Calculated properties

Compound	Space group	System	Theory	Remark	Result
VCrRhIr	Pmmm	-	r2SCAN meta-GGA	-	bandwidth of hyperbolic dispersion 0.00 eV; average interband contribution to Im(ε) in the 800–2500 nm range 66
Ba2CdSi2O7	P-421m	-	r2SCAN meta-GGA	-	energy above the hull (EAH) 0.0 meV atom⁻¹; atomization energy per atom 5.79 eV per atom; crystallographic density Dx 4.74 g/cm^3
La2Pd2Si	Immm	-	r2SCAN meta-GGA	-	average interband contribution to Im(ε) in the 800–2500 nm range 28
C7H7LiO4	P21/c	F substituting for O, 4e site (0.07, 0.14, 0.79), in equilibrium with the decomposition products of the host	r²SCAN+rVV10 with HSE06 band edges	-	formation energy (EF = Eg/2) 1.78 eV
KTlFeCl5	C2/c	-	r²SCAN+U+rVV10 shifted to the HSE06 gap	-	RI at 589 nm (61° from the c axis) 1.88; RI at 589 nm (vibration direction 15° from a) 1.94; nb(589 nm) 2.00
Bi3SbSe6	P21/m	-	G0W0 with spin-orbit coupling	-	computed bandgap 1.02 eV
TmCuGe	P63/mmc	(0001) slab, CuGe termination above Tm and, on the other side, Tm termination above CuGe	r2SCAN meta-GGA	-	average surface energy 1.80 J/m²; isotropic part of the mean tensile surface stress 1.2 N/m
glassy LaAlO3	-	C substituting for O, mean value for the sites sampled	HSE06 hybrid DFT	this method missed its lab check; a learned potential made the glass	unrelaxed charge transition level from E_VBM, -2 → -1 in the -2 geometry 2.76 eV; vertical transition level (-2 → -1), depth below the conduction band minimum 2.50 eV
C10H8N4O6V	P21	-	r²SCAN+rVV10 shifted to the HSE06 gap	-	long-wavelength refractive index 1.78; electronic dielectric constant 3.16; n(589 nm) 1.83; long-wavelength birefringence 0.171; double refraction for 589 nm light 0.189; Abbe value 16
ZnSnO2	C2/m	-	r2SCAN meta-GGA	-	effective mass mn* for electrons 16° away from the c axis 0.42 m0; electron effective mass perpendicular to that direction 0.70 m0
Y4Ge2C	Cmce	-	r2SCAN meta-GGA	-	solar absorptivity of the opaque material 56 %; visible transmittance T_vis at a film thickness of 10 nm 30 %; bandwidth of hyperbolic dispersion 0.00 eV; average interband contribution to Im(ε) in the 800–2500 nm range 18
CdSc2O4	Pnma	-	r²SCAN with independent particles and HSE06's gap	-	Abbe value 33.0
Lu2In3Ga3N8	P3m1	at the lattice parameters of Sc2In3Ga3N8	Hartree-Fock	-	minimum optical phonon frequency ω_min at the Γ point (imaginary modes negative) 35.73 1/cm
La2YIn3	P4/mmm	-	r2SCAN meta-GGA	-	5s orbital population per In atom (occupied states) 1.2; barycentre of the filled part of the In 5s band referenced to the Fermi energy -5.55 eV; 5p orbital population per In atom (occupied states) 2.0; barycentre of the filled part of the In 5p band referenced to the Fermi energy -1.74 eV
half-Heusler TiCoSb	F-43m	-	r2SCAN meta-GGA	signs depend on the cell's orientation	piezoelectric polarisation per unit strain, e14 -1.36 C/m2
ferroelectric orthorhombic ZrO2	-	Gd substituting for Zr	r²SCAN with HSE06 band edges	-	0–0 transition energy for electron capture starting from charge state 0 4.77 eV; Franck-Condon shift dFC for capture of an electron by a center of charge 0 1.07 eV; average vibrational quantum for electron capture by a centre of charge 0 55 meV; lower limit on the Huang–Rhys factor for electron capture by a center of charge 0 19.6; classical activation energy for non-radiative electron capture by a centre of charge 0 3.18 eV; luminescence peak if a centre of charge 0 captures an electron radiatively 3.70 eV